{"formula": "Sr₂GaSbO₆", "sg": "I4/m, No. 87", "case": "antisite Ga on the Sr sublattice (GaSr)", "xc": "r2SCAN with HSE06 band edges", "remark": "further charges may be stable", "number of unpaired electrons in the +1 charge state": 0.00, "number of unpaired electrons in the 0 charge state": 1}
{"formula": "Pt₇AlSi₂", "sg": "I4/mmm, No. 139", "xc": "r²SCAN", "σ_abs/V for a small spherical nanoparticle in water at λ = 400–700 nm [μm²/μm³]": 13, "σ_abs/V for a small spherical nanoparticle in water at λ = 700–1350 nm [μm²/μm³]": 4.2}
{"formula": "Mg₂(SeO₃)F₂", "sg": "Pnma, No. 62", "case": "missing O atom (VO), 4c site (0.16, 0.25, 0.1), most favorable growth conditions for this defect", "xc": "r2SCAN with HSE06 band edges", "remark": "further charges may be stable", "E_f(q = +2, EF = E_VBM) [eV]": -2.26, "E_f(q = +1, EF = E_VBM) [eV]": -0.43, "E_f(q = 0, EF = E_VBM) [eV]": 2.17}
{"formula": "Cr₂Mn₃Al", "sg": "P4/mmm, No. 123", "case": "-1.5% (001) biaxial strain", "xc": "revTPSS", "calculated energy gap [eV]": 0.00}
{"formula": "LiMgIrO4", "sg": "Imma", "xc": "r²SCAN", "dNN(Ir–O) [Å]": 1.91, "dNN(Li–O) [Å]": 2.00, "dNN(Mg–O) [Å]": 2.07}
{"formula": "RbHgSiTe₃", "sg": "C2/m, No. 12", "xc": "r2SCAN+rVV10", "centre of gravity of the occupied Te 5s states with respect to the top of the valence band [eV]": -10.73, "occupation n_5p per Te atom": 4.6, "centre of gravity of the occupied Te 5p states with respect to the top of the valence band [eV]": -2.10}
{"formula": "a-S₃₅Si₃₃Ge₃₂", "xc": "r2SCAN+rVV10", "remark": "a learned potential made the glass; this method failed its lab check; its conductivities tend to be low", "κAF at 600 K [W/(m·K)]": 0.308}
{"formula": "MgTaRu₂", "sg": "Fm3̄m, No. 225", "xc": "LDA", "mean atomic volume [Å^3/atom]": 14.5}